{"formula": "HfTa4C5", "sg": "I4/m", "case": "(100) slab, d_slab = 10.6 Å", "xc": "HSE06", "calculated energy band gap [eV]": 0.00}
{"formula": "IrP2O7", "sg": "P-1", "xc": "r2SCAN", "hole eff. mass (13° from [111]) [mₑ]": 7.5, "hole eff. mass (24° from [1−10]) [mₑ]": 11, "hole eff. mass (13° from [11−1]) [mₑ]": 20}
{"formula": "CuMg14CoO16", "sg": "Pmmm", "xc": "r2SCAN+U", "shortest Cu–O distance [Å]": 2.04, "shortest Mg–O distance [Å]": 2.04, "shortest Co–O distance [Å]": 2.09}
{"formula": "Au4In3Sb", "sg": "I4/mmm", "case": "Ag_{In} defect (site 1 of 2), site fraction 1/12", "xc": "HSE06", "remark": "doubtful: it includes the strain energy of another functional's geometry", "ΔE_sub [eV]": 0.78}
{"formula": "Cu2AuPSe4", "sg": "I-42m", "xc": "HSE06", "calculated direct band gap [eV]": 0.74, "calculated energy gap including spin-orbit interaction [eV]": 0.70, "calculated spin-orbit-corrected direct band-gap energy [eV]": 0.70}
{"formula": "FrBi2F7", "sg": "Cmmm", "xc": "r2SCAN shifted to the HSE06 gap + SOC", "direct optical absorption onset E_onset at 1 μm⁻¹ [eV]": 3.95, "calculated absorption onset relative to the band gap [eV]": 0.06, "direct optical absorption onset E_onset at 10 μm⁻¹ [eV]": 4.00, "absorption coefficient at 589 nm from direct transitions [per μm]": 0.00, "ideal solar cell efficiency η (thickness L = 0.5 μm, direct absorption) [%]": 0.0}
{"formula": "Bi7O5F11", "sg": "C2", "xc": "r2SCAN", "shortest Bi–O distance [Å]": 2.13, "shortest Bi–F distance [Å]": 2.22}
{"formula": "Zn2Mg2SSe3", "sg": "P3m1", "xc": "HSE06", "atomic volume [Å^3/atom]": 23.8}
{"formula": "I-42m Zr3GeO8(001)/P-3m1 La2O2S(0001) stack", "xc": "r2SCAN+rVV10 with HSE06 band edges", "VBM of Zr3GeO8 relative to La2O2S [eV]": -1.32, "CBM of Zr3GeO8 relative to La2O2S [eV]": 0.32}
{"formula": "BeMg2Te3", "sg": "Cmc21", "xc": "r2SCAN", "remark": "doubtful", "average electron effective mass [mₑ]": 0.44}
{"formula": "ReNCl4", "sg": "I4", "xc": "r2SCAN+rVV10", "mn* parallel to the (001) plane [mₑ]": 1.5, "electron effective mass along the c axis [mₑ]": 6.7}
{"formula": "Ruddlesden-Popper Sr2TiO4", "sg": "I4/mmm", "case": "+4.5% shear strain between [100] and [001]", "xc": "mBEEF", "elastic strain energy [meV per atom]": 6.411, "shear stress component [GPa]": 3.320}
{"formula": "LaSCl", "sg": "P21/c", "xc": "HSE06", "calculated direct band gap [eV]": 4.02, "calculated energy gap including spin-orbit interaction [eV]": 3.93}
{"formula": "Mo3Se4S2", "sg": "P3m1", "xc": "r2SCAN+rVV10 shifted to the HSE06 gap", "no(589 nm)": 4.86, "c-axis refractive index at 589 nm": 3.32}
{"formula": "Cs2AgLaI6", "sg": "P-3m1", "xc": "r2SCAN+rVV10", "atomic volume [Å^3/atom]": 43.7}
{"formula": "Fe5Cr(PO4)6", "sg": "P1", "xc": "r2SCAN+U", "heat of formation [eV atom⁻¹]": -2.23}
{"formula": "Fm-3m NaF(100)/I4/mmm La2O2Te(101) interface", "xc": "r2SCAN+rVV10", "separation work [J m⁻²]": 0.491, "minimum distance across the interface d_min [Å]": 2.41, "interface dipole potential step ΔV [eV]": 0.0645}
{"formula": "TlNbO(P2O7)", "sg": "P21/c", "xc": "r2SCAN shifted to the HSE06 gap", "refractive index nb at 589 nm": 1.82, "refractive index at 589 nm normal to the bc plane": 1.84, "c-axis refractive index at 589 nm": 1.90}
{"formula": "Be4Te3Se", "sg": "P-4m2", "case": "Bi_{Se} defect", "xc": "r2SCAN, against HSE06's band edges", "acceptor level above the VBM [eV]": 1.27, "deepest defect transition level, from the nearer of the VBM and CBM [eV]": 1.27}
{"formula": "Ti7Fe4Co2", "sg": "C2/m", "case": "at 6 GPa", "xc": "PBEsol", "net magnetization [μ_B/atom]": 0.20}
{"formula": "Fr2RbCrF6", "sg": "Fm-3m", "xc": "r2SCAN+U", "θCW [K]": -0.56}
{"formula": "AgCuCdSiSe4", "sg": "I-4", "case": "N_{Se} defect, at the defect's most favorable μ limit", "xc": "r2SCAN with HSE06 band edges", "remark": "further charges may be stable", "formation energy at the VBM for charge state 0 [eV]": 3.28, "formation energy at the VBM for charge state -1 [eV]": 3.67}
{"formula": "MgNiO2", "sg": "R-3m", "case": "temperature: 300", "xc": "r2SCAN+U", "remark": "without scattering by spins", "maximum directional κL at 300 K from the r2SCAN+U phonon Boltzmann transport equation [W/mK]": 26.82, "κl,avg (300 K, isotopically pure, BTE, r²SCAN+U) [W/mK]": 26.68, "lattice thermal conductivity along the a axis at 300 K from the Boltzmann transport equation with r2SCAN+U [W/mK]": 26.82, "r2SCAN+U phonon thermal conductivity in the b direction at 300 K from the Boltzmann transport equation [W/mK]": 26.82, "κL along c at 300 K (r2SCAN+U, phonon BTE) [W/mK]": 21.83}
{"formula": "Ti2NbZnC", "sg": "P4/mmm", "xc": "r2SCAN", "net magnetization [μ_B/atom]": 0.00}